Computed values

We ran r2SCAN+rVV10 on YbS$_{2}$Cl$_{2}$ in P$\bar{1}$ and found that its average Yb Bader charge is 1.78 e, its average S Bader charge is -0.13 e and its average Cl Bader charge is -0.77 e.
We ran r²SCAN on ErRe2 in P63/mmc and found that its density of electronic states at ε$_{F}$ is 0.70 per eV per atom.
We ran r²SCAN on WCrB$_{2}$ in I$\bar{4}$m2 and found that its ρλ product along the least favorable axis is 36.1 ×10⁻¹⁶ Ω m².
When La$_{2}$ZnGe$_{3}$ in Fmmm is calculated with r²SCAN, the bandwidth of hyperbolic dispersion is 0.00 eV and the ⟨ε$_{2}$^inter⟩ (800–2500 nm) is 42.
In the lab, unstrained CuBiS2 (Pnma) shows a band gap of 1.65 eV. When CuBiS2 in Pnma (-2.4% uniaxial strain along [001], other dimensions held) is calculated with r²SCAN, the calculated band gap is 0.7 eV.
We ran GGA-PBEsol on Sc$_{3}$MgGa$_{2}$ in P4/mmm and found that its atomic volume is 19 Å^3/atom.
We ran GGA-PBEsol on BeCP2 in I-42d and found that its bulk modulus B$_{0}$ is 43 GPa.
When ordered Zr$_{0.25}$Ti$_{0.75}$As in P3m1 is calculated with anisotropic Eliashberg theory in PBEsol, the superconducting critical temperature T$_{c}$ (anisotropic Migdal–Eliashberg) is 0.0 K.
When CaSn(SO4)2 in P-3m1 is calculated with HSE, the calculated smallest valence-to-conduction band separation at the same k-point is 4.86 eV, the calculated E$_{g}$ (with SOC) is 4.78 eV and the calculated lowest direct energy gap with spin–orbit effects is 4.82 eV.
When Y$_{6}$PtO$_{12}$ in R$\bar{3}$ is calculated with r²SCAN, the atomic volume is 14 Å^3/atom.
When conduction-band electrons in zirconium tetrafluoride in P2$_{1}$/c is calculated with r2SCAN with spin–orbit coupling, the maximum power factor per unit relaxation time (PF/τ) at 300 K is 7.2 ×10¹⁰ W/(m K² s), the maximum power factor per unit relaxation time (PF/τ) at 600 K is 17 ×10¹⁰ W/(m K² s) and the maximum power factor per unit relaxation time (PF/τ) at 900 K is 22 ×10¹⁰ W/(m K² s).
We ran r2SCAN+rVV10 on CsBiMgTe$_{3}$ in P2$_{1}$/m and found that its energy above hull (E$_{hull}$) is 13 meV atom⁻¹, its E$_{coh}$ is 2.96 eV per atom, its density is 5.20 g/cm^3 and its energy of formation including the spin-orbit interaction is -0.804 eV per atom.
When PtCu$_{2}$Al in C2/m is calculated with PET-OMat-S (machine-learned potential), the atomic volume is 13 Å^3/atom.
When F-43m CdS(100) on C2/m Ga2O3(100) is calculated with r2SCAN+rVV10, the interface separation energy is 0.57 J/m^2, the minimum interfacial distance is 2.32 angstrom and the interface dipole (ID) is 0.01 eV.
We ran HSE06 with spin–orbit coupling on electrons in Zn2Sn2Sb3P in C2 and found that its (S²σ/τ)_max at T = 300 K subject to abs(S) ≥ 100 μV/K is 4.4 ×10¹⁰ W/(m K² s), its (S²σ/τ)_max at T = 600 K subject to abs(S) ≥ 100 μV/K is 23 ×10¹⁰ W/(m K² s) and its (S²σ/τ)_max at T = 900 K subject to abs(S) ≥ 100 μV/K is 63 ×10¹⁰ W/(m K² s).
We ran r²SCAN on Ba$_{3}$Rh$_{2}$In$_{2}$ in Pbcm and found that its average Ba Bader charge is 1.08 e, its average Rh Bader charge is -1.18 e and its average In Bader charge is -0.44 e.
We ran r2SCAN+rVV10 on CsLuGeS$_{3}$ in P2$_{1}$/m and found that its m$_{e}$* (DOS) is 2.1 m_e, its effective density of states in the conduction band at 300 K is 7.4e+19 cm^-3, its splitting between the lowest and second-lowest conduction bands is 0.86 eV, its effective mass (holes) is 0.97 m_e, its hole DOS mass m$_{dh}$ is 3.0 m_e and its VB effective density of states at 300 K is 1.3e+20 cm^-3.
When Zr$_{3}$RuRh$_{2}$Ga$_{3}$ in P$\bar{6}$2m is calculated with r²SCAN, the color coordinate L* is 76, the colour parameter a* is -3, the yellowness (b*) is -3 and the chroma C* is 5.
We ran r²SCAN on Mg$_{3}$Ag$_{4}$Ga$_{2}$ in C2/m and found that its intensity reflection coefficient at 450 nm is 74 %, its intensity reflection coefficient at 550 nm is 73 %, its intensity reflection coefficient at 633 nm is 71 % and its intensity reflection coefficient at 650 nm is 71 %.
We ran SOGGA on Al2ScSn in P4/mmm and found that its atomic volume is 19 Å^3/atom.
We ran LAK on a (100)-oriented Pb$_{3}$S$_{2}$Se surface in Immm (4.2 Å thick film) and found that its surface ionization potential (IP) is 4.9 eV.
When BaAuSe$_{2}$ in P4mm is calculated with r2SCAN+rVV10, the nearest-neighbour bond length d(Au–Se) is 2.59 angstrom and the nearest-neighbour bond length d(Ba–Se) is 3.33 angstrom.
When Ca2NiIr3 in R-3m is calculated with r²SCAN, the average Ca Bader charge is 1.35 e, the average Ni Bader charge is -0.12 e and the average Ir Bader charge is -0.86 e.
When an InAs(100)/ZnSnSb$_{2}$(100) junction, coincidence cell 3 is calculated with HSE (remark: not checked against measurements), the hole barrier from the film into the substrate is -0.67 eV and the electron barrier from the substrate into the film is -0.75 eV.